Simulation summary

crystal, space group, functional, remark, result
trigonal PdTeSe, "P3m1, trigonal", PBEsol, -, volume of the unit cell 64.28 Å³; number of atoms in the cell 3; volume per atom 21.43 Å³
D03-type Cr3Al, -, PBE, doubtful, volume of the unit cell (16 atoms) 206.8 Å³
tetragonal Rh3Ga2Sn, "P4/mmm, tetragonal", r2SCAN, -, unit cell volume (Z = 1) 88.08 Å³
Fe3Rh2Ge, P-3m1, r²SCAN+rVV10, -, unit cell volume (6 atoms) 77.22 Å³
orthorhombic Rb2Be2Si2O7, "Pnn2, orthorhombic", r2SCAN, -, volume of the unit cell 381.2 Å³; number of formula units Z 2
trigonal Nb2Pt2Se5Te3, "P3m1, trigonal", rVV10, -, conventional cell volume 296.2 Å³; number of atoms in the cell 12
CdSc2Se4, P-42m, SevenNet-l3i5 (machine-learned potential), -, cell volume 216.3 Å³; number of formula units Z 1; volume per atom 30.89 Å³
hexagonal TiPt2Ga, "P63/mmc, hexagonal", PET-MAD-S 1.6 (machine-learned potential), -, unit cell volume (8 atoms) 129.0 Å³; volume per atom 16.12 Å³
tetragonal NaLi2NbSe4, "I-42m, tetragonal", r²SCAN+rVV10, -, cell volume V (Z = 8) 1340 Å³
tetragonal CuGaSnTe4, "I-4, tetragonal", HSE06, -, unit cell volume 444.5 Å³; number of formula units Z 2
Al, -, r2SCAN, -, unit cell volume 63.64 Å³; number of atoms in the cell 4
MoPt7, P-6m2, EAM (force field), -, unit-cell volume (8 atoms) 122.4 Å³
SiGe, R-3m, GFN1-xTB (tight binding), -, unit cell volume (hexagonal axes) 276.5 Å³; number of formula units Z 6
orthorhombic CaB2Se4, "Cccm, orthorhombic", r²SCAN+rVV10, -, volume of the unit cell 579.0 Å³; number of atoms in the cell 28
CsInO2, P63/mmc, PBEsol, -, cell volume V 133.7 Å³; number of atoms in the cell 8; volume per atom 16.71 Å³
Sn5Ge6Si3, R3m, PBEsol, -, "unit-cell volume (hexagonal axes, Z = 3) 1100 Å³"